Calculated properties

Crystal	Symmetry	System	Method	Remark	ΔE_f [eV/atom]
CsKAuBi	Ama2	-	AM05	-	-0.37
hexagonal CaPRh	P63/mmc, no. 194	-	MS-B86bl	-	-0.89
monoclinic AuCl3Pb	P21/c, no. 14	-	r2SCAN+rVV10	-	-0.96
triclinic CH2As4	P1, no. 1	-	r2SCAN+D3(BJ)	-	0.32
CdSnxSi1−xAs2 (x = 0.65)	I-42d, no. 122	chemically disordered alloy	r2SCAN+rVV10	-	-0.17
tetragonal CdHgO2	P4/nmm, no. 129	-	HSE06	doubtful: it includes the strain energy of another functional's geometry	-0.54
orthorhombic CoPtSi2	Pmn21, no. 31	-	SevenNet-l3i5 (machine-learned potential)	-	-0.60
LiLa2HfS5	Cmc21	-	r²SCAN	-	-2.12
tetragonal BiO8V2Y	I-4m2, no. 119	-	LDA	-	-2.71
monoclinic HfS4V	C2/m, no. 12	-	r2SCAN+rVV10	-	-1.35
BaSmCuO2(BO3)	P4bm	-	r²SCAN	-	-2.74
tetragonal Cu2SmSn2	P4/nmm, no. 129	-	r²SCAN	-	-0.43
monoclinic HfMoS8Sn2	C2/m, no. 12	-	HSE06	-	-0.69
tetragonal MoPt2Ti	P4/mmm, no. 123	-	r²SCAN	-	-0.65
orthorhombic C2Mn4PtV	Immm, no. 71	-	MACE-MPA-0 (machine-learned potential)	doubtful: it relaxed to a cell whose proportions differ from the given one's by over 8%	-0.22
tetragonal As3Sc2Ti	I4/mmm, no. 139	-	r²SCAN	-	-1.36
tetragonal GePd2Pt	P4/mmm, no. 123	-	r²SCAN	-	-0.32
hexagonal Cs2H9Re	P-62m, no. 189	-	r²SCAN	-	-0.33
trigonal Mo2SSe7W2	P3m1, no. 156	-	PBEsol	doubtful: it includes the strain energy of another functional's geometry	-0.65
orthorhombic Cu2GeS2Te	Imm2, no. 44	-	r²SCAN	-	-0.30
rhombohedral Ge3P4Sn	R-3m, no. 166	-	vdW-DF2	doubtful: it includes the strain energy of another functional's geometry	0.12
orthorhombic AuRh2Y2	Cmmm, no. 65	-	r²SCAN	-	-0.80
hexagonal In3PtSc3Sn2	P-62m, no. 189	-	r²SCAN	-	-0.62
rhombohedral OZr3	R-3c, no. 167	-	SevenNet-l3i5 (machine-learned potential)	-	-1.37
orthorhombic As3Cd5LiSe	Ibca, no. 73	-	r2SCAN+rVV10	-	-0.37
GaSi3C3N	R3m	-	r²SCAN	-	-0.39
Fr2Se2S	Cmc21	-	PBEsol	-	-0.75
orthorhombic B4MnW	Immm, no. 71	-	HSE06	doubtful	-0.18
seligmannite (AsCuPbS3)	-	-	B3LYP	-	-0.40
orthorhombic Ba2NpRbS5	Immm, no. 71	-	r2SCAN+rVV10	-	-1.93
triclinic AgLi2O12P4	P-1, no. 2	-	r²SCAN	-	-2.15
monoclinic La2O5Zr	P21/c, no. 14	-	r²SCAN	-	-3.75